[r²SCAN+rVV10] Na₃Y₂AcTe₆ [#12]: heat of formation = -1.59 eV per atom
[r2SCAN] Ag₃US₄ [#13]: E_hull = 0.0 meV atom⁻¹, energy of cohesion = 4.01 eV per atom, crystallographic density Dx = 7.03 g/cm^3, formation energy with SOC = -0.778 eV per atom
[r2SCAN] LaMnCoGe₂ [#119]: modulus of the manganese nuclear quadrupole coupling e²Qq/h = 5.57 MHz, highest pure quadrupole resonance frequency of manganese = 1.67 MHz, EFG tensor eigenvalue Vzz for Co = -3.69 ×10²¹ V/m², asymmetry parameter of the electric field gradient at Co = 0.00, modulus of the cobalt nuclear quadrupole coupling e²Qq/h = 37.4 MHz, highest pure quadrupole resonance frequency of cobalt = 8.02 MHz
[r2SCAN] LiGaW₂O₈ [#13]: elastic constant C44 = 82.2 GPa, elastic constant C55 = 56.5 GPa, elastic constant C66 = 31.1 GPa, elastic constant C15 = 9.9 GPa, elastic constant C25 = 10.3 GPa, elastic constant C35 = 12.1 GPa
[r2SCAN] SrTaAsO6 [P312]: Bader volume averaged over Sr sites = 17.7 Å3, Bader volume averaged over Ta sites = 9.2 Å3, Bader volume averaged over As sites = 5.9 Å3, Bader volume averaged over O sites = 14.8 Å3
[r²SCAN+rVV10] PtTi₂Se₆ [#12]: Drude plasma energy ħΩ_p = 0.46 eV, square root of the mean-square Fermi velocity = 1.95 ×10⁵ m/s, resistivity–mean free path product (ρλ) = 495 ×10⁻¹⁶ Ω m², lowest plasma frequency ωp = 0.20 eV, ωp,max = 0.58 eV, resistivity scaling figure of merit ρλ for the best axis = 314 ×10⁻¹⁶ Ω m²
[HSE06 + spin-orbit coupling] MgSiAsP [I212121], electrons: thermopower at 900 K for a doping level of 1e+18 cm⁻³ = -538 μV/K, thermopower at 900 K for a doping level of 1e+19 cm⁻³ = -344 μV/K, thermopower at 900 K for a doping level of 1e+20 cm⁻³ = -181 μV/K
[PBEsol] Sc2InSe4Cl [C2/m] (remark: without LO-TO splitting): highest Γ-point phonon frequency = 233 cm-1
[r²SCAN+rVV10] GaAs (gallium arsenide): net spin moment = 0.00 μB per atom
[r2SCAN] VTaSiC₃ [#156], +0.5% axial strain in the [11̄00] direction: average DOS within approximately ±0.2 eV of the Fermi level = 0.431 states/eV per atom, E_strained − E_unstrained = 0.266 meV atom⁻¹, tension-positive uniaxial stress = 1.523 GPa
[r²SCAN+rVV10 with HSE06 band edges] orthorhombic RuB₂ (110)/orthorhombic Sb₂Se₃ (101) (remark: this method failed a lab check: a barrier's change between two metals on one substrate): Schottky barrier to the conduction band = 0.74 eV, Schottky barrier to the valence band = 0.60 eV
[r2SCAN] Sr2Sb2O5 [Pnma]: Sr-projected mean phonon frequency = 136 cm-1, Sb-projected mean phonon frequency = 169 cm-1, O-projected mean phonon frequency = 380 cm-1
[DD-RSH-CAM] SiSe₂ (silicon diselenide) [#140], selenium-site fluorine: charge-state transition level (0/+) referenced to the VBM = 1.06 eV, donor ionization energy (0/+) = 2.22 eV, acceptor ionization energy (-/0) = 2.35 eV, charge-state transition level (-/0) under the CBM = 0.93 eV
[r2SCAN] FeNiRh₂ [#119]: ε2^inter(3 eV) = 18, ε2^inter(5 eV) = 6.1
[PBEsol] Ta₅Pd₂ [#139]: average DOS within approximately ±0.2 eV of the Fermi level = 0.824 states/eV per atom, shear modulus (VRH average) = 75.86 GPa, Young's modulus (Voigt–Reuss–Hill average) = 203.8 GPa, elastic stiffness c11 = 285.5 GPa, elastic stiffness c12 = 193.1 GPa, elastic stiffness c13 = 174.8 GPa
[r²SCAN+rVV10] rhombohedral GeTe (112̄0) on rhombohedral Ca₂PI (101̄4): work of separation W_sep = 0.615 J/m2, minimum atom–atom distance between film and substrate = 2.48 Å, dipole-induced potential shift at the interface = 0.950 eV
[r2SCAN] Hf3Co2Ni [Cmmm]: spontaneous magnetization = 0.069 T, P(EF) = 7 %
[PBEsol] NaCaMgInBr6 [R3]: wavenumber of the lowest-lying optical phonon at the Brillouin zone centre (negative if imaginary) = 39.10 cm-1, mean electronic dielectric constant ε∞ = 3.766, static refractive index n(0) averaged over directions = 1.941, ne − no = -0.042
[r2SCAN] CoPt₈Cu₂ [#12]: computed SOC-corrected band gap = 0.00 eV
[r2SCAN] Cu₂AlBSe₄ [#82]: incompressibility = 83 GPa
[r2SCAN] Zr₅Ga [#123]: R(450 nm) = 50 %, R(550 nm) = 55 %, R(633 nm) = 59 %, R(650 nm) = 61 %
[r²SCAN+rVV10] cubic NaCl (100) on tetragonal HgI₂ (001): work of separation W_sep = 0.150 J/m2, minimum atom–atom distance between film and substrate = 3.50 Å, dipole-induced potential shift at the interface = -0.00134 eV
[r2SCAN] K₄TlF₅ [#87]: conduction-band effective mass parallel to the ab plane = 1.2 m_e, electron effective mass along c = 1.1 m_e
[r2SCAN] Y₃In₅O₁₂ [#230], (211) face (remark: may be polar): surface energy σ = 1.36 J/m2